Calculated properties

At the r2SCAN level, Ba3ZnSi2 (space group P21/c) shows a high-frequency dielectric constant of 11.6, an ε_ionic of 11.5, a refractive index of 3.41, a Δn of 0.341, an optical reflectivity at photon energies below E_g of 0.298 and an optical polarizability of 42.1 Å³ per formula unit.
At the r2SCAN level, SrGaTeO5 (space group C2/c) shows an ε′(633 nm) of 3.1 and an absorptive part ε_2 of the complex permittivity for 633 nm light of 0.10.
According to Stillinger-Weber (force field), ordered Cd0.75Hg0.25S (space group R3m) has a lowest zone-centre optic mode frequency (negative when imaginary) of 51.30 cm-1.
At the PBEsol level, AlSbO4 (space group P21) (remark: without LO-TO splitting) shows a highest-frequency Γ mode without LO–TO splitting of 1013 cm-1.